Within PET-OMat-S (machine-learned potential), TiNi3GeSi3 [Pm, no. 6] (remark: doubtful: it relaxed to a cell whose proportions differ from the given one's by over 8%) is found to have a unit cell volume (8 atoms) of 108.7 Å³ and a volume per atom of 13.59 Å³.

Within r2SCAN, LiSm [Pm-3m] is found to have a volume of the unit cell (2 atoms) of 54.78 Å³.

Hf2Pd [I4/mmm, no. 139] was studied in r2SCAN+rVV10, where its volume of the conventional unit cell (6 atoms) equals 114.2 Å³.

Within AM05, SrPbO3 [R-3c, no. 167] is found to have a cell volume V (hexagonal axes, Z = 6) of 446.4 Å³.

Na2TlAsO4 [I-42m, no. 121] was studied in LAK, where its conventional cell volume equals 251.6 Å³ and its number of atoms in the cell equals 16.

Within GFN1-xTB (tight binding), RuCo2NiSi8 [R3m, no. 160] is found to have a unit-cell volume (hexagonal axes) of 527.2 Å³ and a number of formula units Z of 3.

Within PBEsol, Cd3Hg2Te5 [Imm2, no. 44] is found to have a unit cell volume of 685.9 Å³, a number of atoms in the cell of 20 and a volume per atom of 34.30 Å³.

Within SOGGA, Rh4Co5 [I4/mmm] is found to have a cell volume (Z = 2) of 211.9 Å³.

A15 Cr3Os was studied in PET-OMAD-S (machine-learned potential), where its cell volume V equals 96.72 Å³, its number of atoms in the cell equals 8 and its volume per atom equals 12.09 Å³.

Within PBE+D3(BJ), W4S7Se [P3m1] is found to have a unit-cell volume of 212.4 Å³ and a number of formula units Z of 1.

MoS2 [P42/mnm] was studied in SCAN, where its cell volume V equals 110.4 Å³ and its number of atoms in the cell equals 6.

RbWOBr4 [C2, no. 5] was studied in r2SCAN+rVV10, where its cell volume equals 386.7 Å³ and its number of formula units Z equals 2.

Within r2SCAN+rVV10, P4Se3 [R3, no. 146] is found to have a volume of the conventional unit cell (hexagonal axes, 21 atoms) of 621.0 Å³ and a volume per atom of 29.57 Å³.

ScHI2 [R3m] was studied in r2SCAN+D3(BJ), where its unit cell volume (hexagonal axes, 12 atoms) equals 284.4 Å³.

Within r2SCAN+rVV10, BaSnN2 [P4/nmm] is found to have a unit cell volume (8 atoms) of 141.4 Å³.

BeSn2N2 [P1, no. 1] was studied in r2SCAN+rVV10, where its unit cell volume equals 1231 Å³ and its number of atoms in the cell equals 80.

In [Fm-3m, no. 225] was studied in rev-vdW-DF2, where its volume of the unit cell (4 atoms) equals 107.6 Å³.

layered perovskite Cs3Sb2Br9 was studied in PBE, where its conventional cell volume equals 573.0 Å³ and its number of formula units Z equals 1.

Within r2SCAN, La4Zn2Al [R-3m, no. 166] is found to have a volume of the conventional unit cell (hexagonal axes) of 607.5 Å³ and a number of formula units Z of 3.

Within r2SCAN, CrAu8Ag2 [P-1, no. 2] (remark: not the ground state) is found to have a cell volume V (11 atoms) of 190.6 Å³ and a volume per atom of 17.32 Å³.

Within r2SCAN, Eu4Bi2O [I4/mmm] is found to have a unit cell volume (14 atoms) of 414.1 Å³ and a volume per atom of 29.58 Å³.

BaMgAsH [P4/nmm, no. 129] was studied in SevenNet-0 (machine-learned potential), where its unit cell volume equals 189.6 Å³ and its number of atoms in the cell equals 8.

Within SOGGA11, CaMgGe [P-62m, no. 189] is found to have a unit cell volume of 223.8 Å³ and a number of atoms in the cell of 9.

Within r2SCAN, OsIrB2 [P-6m2, no. 187] is found to have a unit cell volume (4 atoms) of 41.96 Å³.